Simulation summary

Q: What does r2SCAN with spin–orbit coupling give for LaRhC2 in P41 (remark: The undoped crystal's own electrons and holes change the coefficient by 10 μV/K or more up to 10²⁰ per cm³ at 300 K, up to 10²⁰ at 600 K and up to 10²¹ at 900 K, and the second set's often at heavier doping and lower temperature too. Those values hang on the gap, and on giving electrons and holes the same relaxation time. r2SCAN can close a real gap. HSE06 gives these bands a gap of 0.19 eV)?
A: The intrinsic a-axis conductivity normalised by the relaxation time τ at 300 K is 4.5 ×10¹⁸ per Ω m s, the intrinsic a-axis conductivity normalised by the relaxation time τ at 600 K is 12 ×10¹⁸ per Ω m s, the intrinsic a-axis conductivity normalised by the relaxation time τ at 900 K is 22 ×10¹⁸ per Ω m s, the intrinsic electrical conductivity in the c direction divided by the relaxation time at 300 K is 1.5 ×10¹⁸ per Ω m s, the intrinsic electrical conductivity in the c direction divided by the relaxation time at 600 K is 3.0 ×10¹⁸ per Ω m s and the intrinsic electrical conductivity in the c direction divided by the relaxation time at 900 K is 3.9 ×10¹⁸ per Ω m s.

Task: estimate the r2SCAN with spin–orbit coupling result for Pt3Si in Pnma (remark: The undoped crystal's own electrons and holes change the coefficient by 10 μV/K or more up to 10²¹ per cm³ at 300 K, up to 10²¹ at 600 K and up to 10²¹ at 900 K, and the second set's often at heavier doping and lower temperature too. Those values hang on the overlap, and on giving electrons and holes the same relaxation time).
Answer: intrinsic electrical conductivity in the c direction divided by the relaxation time at 300 K 110 ×10¹⁸ per Ω m s, intrinsic electrical conductivity in the c direction divided by the relaxation time at 600 K 120 ×10¹⁸ per Ω m s and intrinsic electrical conductivity in the c direction divided by the relaxation time at 900 K 130 ×10¹⁸ per Ω m s

Q: What does HSE06 with spin–orbit coupling give for Ge₇Si₉ in Pm?
A: The intrinsic conductivity per unit relaxation time (σ/τ) along the best-conducting principal axis at T = 600 K is 0.00080 ×10¹⁸ per Ω m s, the intrinsic conductivity per unit relaxation time (σ/τ) along the best-conducting principal axis at T = 900 K is 0.034 ×10¹⁸ per Ω m s, the intrinsic conductivity per relaxation time σ/τ at 600 K along the second most conductive axis is 0.00071 ×10¹⁸ per Ω m s, the intrinsic conductivity per relaxation time σ/τ at 900 K along the second most conductive axis is 0.030 ×10¹⁸ per Ω m s, the electrical conductivity divided by relaxation time (undoped, third-best conducting axis, 600 K) is 0.00052 ×10¹⁸ per Ω m s and the electrical conductivity divided by relaxation time (undoped, third-best conducting axis, 900 K) is 0.024 ×10¹⁸ per Ω m s.

Task: estimate the HSE06 with spin–orbit coupling result for BaGa₂Te₄ in Cccm.
Answer: σ/τ (undoped, 600 K) 0.00035 ×10¹⁸ per Ω m s and σ/τ (undoped, 900 K) 0.015 ×10¹⁸ per Ω m s

Q: What does r2SCAN with spin–orbit coupling give for LiLa₄CuO₈ in Cmmm (remark: The undoped crystal's own electrons and holes change the coefficient by 10 μV/K or more up to 10¹⁹ per cm³ at 900 K, and the second set's often at heavier doping and lower temperature too. Those values hang on the gap, and on giving electrons and holes the same relaxation time. r2SCAN usually makes a gap too narrow. HSE06 gives these bands a gap of 2.64 eV)?
A: The σ/τ (undoped, 600 K) is 0.00023 ×10¹⁸ per Ω m s and the σ/τ (undoped, 900 K) is 0.013 ×10¹⁸ per Ω m s.

Q: What does HSE06 with spin–orbit coupling give for Mg3HgTe4 in P-43m?
A: The σ/τ (undoped, 900 K) is 0.00015 ×10¹⁸ per Ω m s.

Task: estimate the r2SCAN with spin–orbit coupling result for CaSn4Te5 in I4/mmm (remark: The undoped crystal's own electrons and holes change the coefficient by 10 μV/K or more up to 10¹⁹ per cm³ at 600 K and up to 10¹⁹ at 900 K, and the second set's often at heavier doping and lower temperature too. Those values hang on the gap, and on giving electrons and holes the same relaxation time. r2SCAN usually makes a gap too narrow. HSE06 gives these bands a gap of 0.32 eV).
Answer: σ/τ (undoped, 300 K) 0.054 ×10¹⁸ per Ω m s, σ/τ (undoped, 600 K) 0.92 ×10¹⁸ per Ω m s and σ/τ (undoped, 900 K) 3.4 ×10¹⁸ per Ω m s

Task: estimate the r2SCAN with spin–orbit coupling result for D024 TiNi₃ (remark: The undoped crystal's own electrons and holes change the coefficient by 10 μV/K or more up to 10²¹ per cm³ at 300 K, up to 10²¹ at 600 K and up to 10²¹ at 900 K, and the second set's often at heavier doping and lower temperature too. Those values, of which some even have their sign reversed, hang on the overlap, and on giving electrons and holes the same relaxation time).
Answer: intrinsic a-axis conductivity normalised by the relaxation time τ at 300 K 70 ×10¹⁸ per Ω m s, intrinsic a-axis conductivity normalised by the relaxation time τ at 600 K 73 ×10¹⁸ per Ω m s, intrinsic a-axis conductivity normalised by the relaxation time τ at 900 K 77 ×10¹⁸ per Ω m s, intrinsic electrical conductivity in the c direction divided by the relaxation time at 300 K 97 ×10¹⁸ per Ω m s, intrinsic electrical conductivity in the c direction divided by the relaxation time at 600 K 97 ×10¹⁸ per Ω m s and intrinsic electrical conductivity in the c direction divided by the relaxation time at 900 K 98 ×10¹⁸ per Ω m s

Task: estimate the r2SCAN with spin–orbit coupling result for β-vanadium(V) oxide in P2₁/m.
Answer: σ/τ (undoped, 900 K) 0.00023 ×10¹⁸ per Ω m s

Q: What does r2SCAN with spin–orbit coupling give for LiLaGe₂ in Pnma (remark: The undoped crystal's own electrons and holes change the coefficient by 10 μV/K or more up to 10²¹ per cm³ at 300 K, up to 10²¹ at 600 K and up to 10²¹ at 900 K, and the second set's often at heavier doping and lower temperature too. Those values, of which some even have their sign reversed, hang on the overlap, and on giving electrons and holes the same relaxation time. r2SCAN can close a real gap. HSE06 gives these bands no gap)?
A: The intrinsic a-axis conductivity normalised by the relaxation time τ at 300 K is 57 ×10¹⁸ per Ω m s, the intrinsic a-axis conductivity normalised by the relaxation time τ at 600 K is 56 ×10¹⁸ per Ω m s, the intrinsic a-axis conductivity normalised by the relaxation time τ at 900 K is 55 ×10¹⁸ per Ω m s, the intrinsic b-axis conductivity normalised by the relaxation time τ at 300 K is 140 ×10¹⁸ per Ω m s, the intrinsic b-axis conductivity normalised by the relaxation time τ at 600 K is 150 ×10¹⁸ per Ω m s and the intrinsic b-axis conductivity normalised by the relaxation time τ at 900 K is 150 ×10¹⁸ per Ω m s.

Task: estimate the r2SCAN with spin–orbit coupling result for triclinic RhBi₂ (remark: The undoped crystal's own electrons and holes change the coefficient by 10 μV/K or more up to 10²¹ per cm³ at 300 K, up to 10²¹ at 600 K and up to 10²¹ at 900 K, and the second set's often at heavier doping and lower temperature too. Those values hang on the overlap, and on giving electrons and holes the same relaxation time. HSE06 gives these bands no gap).
Answer: electrical conductivity divided by relaxation time (undoped, third-best conducting axis, 300 K) 25 ×10¹⁸ per Ω m s, electrical conductivity divided by relaxation time (undoped, third-best conducting axis, 600 K) 30 ×10¹⁸ per Ω m s and electrical conductivity divided by relaxation time (undoped, third-best conducting axis, 900 K) 37 ×10¹⁸ per Ω m s

Q: What does HSE06 with spin–orbit coupling give for Ag₂GeTeS₂ in Imm2?
A: The σ/τ (undoped, 600 K) is 0.00031 ×10¹⁸ per Ω m s and the σ/τ (undoped, 900 K) is 0.015 ×10¹⁸ per Ω m s.

Q: What does r2SCAN with spin–orbit coupling give for BiS₂ (bismuth disulfide) in P2₁ (remark: The undoped crystal's own electrons and holes change the coefficient by 10 μV/K or more up to 10¹⁸ per cm³ at 600 K and up to 10¹⁹ at 900 K, and the second set's often at heavier doping and lower temperature too. Those values, of which some even have their sign reversed, hang on the gap, and on giving electrons and holes the same relaxation time. r2SCAN usually makes a gap too narrow. HSE06 gives these bands a gap of 0.96 eV)?
A: The σ/τ (undoped, 600 K) is 0.0083 ×10¹⁸ per Ω m s and the σ/τ (undoped, 900 K) is 0.15 ×10¹⁸ per Ω m s.

Task: estimate the r2SCAN with spin–orbit coupling result for LaAsTe in Pnma (remark: The undoped crystal's own electrons and holes change the coefficient by 10 μV/K or more up to 10¹⁸ per cm³ at 300 K, up to 10¹⁹ at 600 K and up to 10²⁰ at 900 K, and the second set's often at heavier doping and lower temperature too. Those values hang on the gap, and on giving electrons and holes the same relaxation time. r2SCAN usually makes a gap too narrow. HSE06 gives these bands a gap of 0.39 eV).
Answer: intrinsic electrical conductivity in the c direction divided by the relaxation time at 300 K 0.025 ×10¹⁸ per Ω m s, intrinsic electrical conductivity in the c direction divided by the relaxation time at 600 K 0.45 ×10¹⁸ per Ω m s and intrinsic electrical conductivity in the c direction divided by the relaxation time at 900 K 1.4 ×10¹⁸ per Ω m s

Q: What does HSE06 with spin–orbit coupling give for ZrSnTe4 in Cmc21?
A: The σ/τ (undoped, 300 K) is 9.8e-05 ×10¹⁸ per Ω m s, the σ/τ (undoped, 600 K) is 0.033 ×10¹⁸ per Ω m s and the σ/τ (undoped, 900 K) is 0.29 ×10¹⁸ per Ω m s.

Q: What does r2SCAN with spin–orbit coupling give for AgCdAlTe₃ in Cm (remark: The undoped crystal's own electrons and holes change the coefficient by 10 μV/K or more up to 10¹⁸ per cm³ at 900 K, and the second set's often at heavier doping and lower temperature too. Those values hang on the gap, and on giving electrons and holes the same relaxation time. r2SCAN usually makes a gap too narrow. HSE06 gives these bands a gap of 1.22 eV)?
A: The σ/τ (undoped, 600 K) is 0.00074 ×10¹⁸ per Ω m s and the σ/τ (undoped, 900 K) is 0.024 ×10¹⁸ per Ω m s.